Y2NiF8 [C2/m] / DFT (r2SCAN) / net magnetic moment μ 0.2 Bohr magnetons per atom
In2TiF6 [P-3m1] / r²SCAN+U / energy above the convex hull 41 meV per atom / density 4.48 g/cm^3